First-principles data

1. Zr$_{2}$Pd$_{2}$AlSb in I$\bar{4}$2d: r²SCAN energy above hull 18 meV/atom, cohesive energy 5.13 eV/atom, density 7.30 g/cm³, formation energy with spin-orbit coupling -0.846 eV/atom
2. C$_{12}$H$_{14}$N$_{4}$O$_{3}$ in P$\bar{1}$: r2SCAN+rVV10 energy above hull 252 meV/atom, cohesive energy 4.81 eV/atom, density 1.46 g/cm³
3. Fr$_{2}$PbPoSe in P2$_{1}$/m: r2SCAN+rVV10 energy above hull 10 meV/atom, density 6.14 g/cm³, formation energy with spin-orbit coupling -0.868 eV/atom
4. CaAcReO$_{6}$ in P312: r²SCAN energy above hull 50 meV/atom, cohesive energy 6.07 eV/atom, density 6.63 g/cm³, formation energy with spin-orbit coupling -2.701 eV/atom
5. BaYCuTeS$_{2}$ in Cmcm: r2SCAN+rVV10 energy above hull 66 meV/atom, cohesive energy 5.00 eV/atom, density 4.95 g/cm³, formation energy with spin-orbit coupling -1.767 eV/atom
6. NaIn$_{2}$VCl$_{6}$ in Pnnm: r2SCAN+U+rVV10 energy above hull 86 meV/atom, density 3.36 g/cm³
7. K2PbCeS4 in P2/m: r2SCAN+rVV10 energy above hull 0.0 meV/atom, cohesive energy 4.26 eV/atom, density 4.19 g/cm³, formation energy with spin-orbit coupling -1.529 eV/atom
8. Na$_{2}$LaInI$_{6}$ in R3: r2SCAN+rVV10 energy above hull 58 meV/atom, cohesive energy 3.13 eV/atom, density 4.25 g/cm³, formation energy with spin-orbit coupling -1.328 eV/atom
9. K$_{2}$LiOCl in P4/mmm: r²SCAN energy above hull 73 meV/atom, cohesive energy 3.25 eV/atom, density 2.15 g/cm³
10. Rb$_{2}$CeScS$_{4}$ in P2/m: r2SCAN+rVV10 energy above hull 34 meV/atom, cohesive energy 4.86 eV/atom, density 3.75 g/cm³
11. Cs$_{2}$IBr in R$\bar{3}$m: r2SCAN+rVV10 energy above hull 45 meV/atom, cohesive energy 3.01 eV/atom, density 3.81 g/cm³, formation energy with spin-orbit coupling -1.879 eV/atom
12. Ce$_{2}$GeCl$_{2}$ in P$\bar{3}$m1: r2SCAN+rVV10 energy above hull 0.0 meV/atom, cohesive energy 4.97 eV/atom, density 4.90 g/cm³